First-principles data

With DFT (PBEsol), we obtain for MgGa₂Te₄ [Ama2] a Debye temperature derived from elastic moduli of 176.0 K.
With r2SCAN+SOC, we obtain for Al₁₀Si₂O₁₉ [Cmc2₁] a SOC-induced valence-band spin splitting of 2 meV and a conduction-band spin splitting of 0.00 meV.
With DFT (r2SCAN), we obtain for CaY₂SnC [P4/mmm] a density of states at the Fermi level with spin-orbit coupling of 0.09 per eV per atom.
With r2SCAN+rVV10, we obtain for CrNbS₅ [P2₁/m] a bulk modulus K of 43 GPa.
Calculations on AgZnNbO4 [I-4] (+1.5% biaxial strain in the (001) plane) with DSH yield a calculated band gap of 5.25 eV.
With r2SCAN with the gap of HSE06, with independent particles, we obtain for NaCa₃IrO₆ [R3̄c] an optical constant k of the film at 248 nm of 0.17 and an optical constant n of the film at a wavelength of 248 nm of 1.90.
With hybrid DFT (HSE06), we obtain for CaZnGe [P6₃/mmc] a calculated band gap of 0.00 eV.
With DFT (r2SCAN), we obtain for CuAuAl₂O₄ [P6̄m2] (at a temperature of 600 K) a third-order anharmonic force in classically sampled thermal configurations as a percent of the harmonic force of 19, a 4ph percentage of the scattering rate of heat-carrying modes of 13 and a Wigner coherence term as a percentage of total κL of 3.
With DFT (r2SCAN), we obtain for V₁₂FeGe₃ [Pmmm] a G of 87 GPa.
Calculations on Ti2CoN [Cmcm] with DFT (PBEsol) yield an average volume per atom of 11.2 Å3/atom.
Calculations on Sr₂MgZn₂Sn₂(PO₄)₄ [P1] with DFT (r2SCAN) yield a single-crystal elastic constant C24 of 4.5 GPa, a single-crystal elastic constant C25 of -0.8 GPa, a single-crystal elastic constant C26 of -5.6 GPa, a single-crystal elastic constant C34 of -6.5 GPa, a single-crystal elastic constant C35 of 5.2 GPa and a single-crystal elastic constant C36 of -3.5 GPa.
Calculations on Cs₂Ag₂UTe₄ [C2/m] with r2SCAN+rVV10 yield an average QTAIM atomic volume of Cs of 38.7 Å3, an average QTAIM atomic volume of Ag of 22.3 Å3, an average QTAIM atomic volume of U of 22.8 Å3 and an average QTAIM atomic volume of Te of 42.6 Å3.
Calculations on the point defect Co_Nb in L12 NbRu₃ [Pm3̄m] (1/8 substitution) with hybrid DFT (HSE06) yield a D(E) averaged from about 0.4 eV below to about 0.4 eV above EF of 0.756 states/eV per atom, a spin polarization near EF of -8.39 % and a largest atomic spin magnetic moment of 2.141 μB.
Calculations on the (110) surface of Ni2TaGa [Fm-3m] (ending in Ni2TaGa over Ni2TaGa) with DFT (r2SCAN) yield a γ_surf of 2.09 J/m^2.
With DFT (r2SCAN), we obtain for Sr₂Y₂Se₅ [Cmcm] a ΔHf of -2.26 eV/atom.
Calculations on Co₃MoN₄ [P4̄3m] (double counting: fixed, bands: r2scan, kelvin: 600) with r2SCAN+DMFT at 600 K with a fixed double counting, paramagnetic yield a DMFT spectral gap in the paramagnetic state of 0.0 eV, a largest long-lived local moment along one axis in paramagnetic DMFT of 0.41 μB and a maximum instantaneous local moment along a single axis (DMFT) of 1.70 μB.